Compound; Space group; Theory; Calculated band gap [eV]
C9H7N5; P-1; r²SCAN+rVV10; 3.9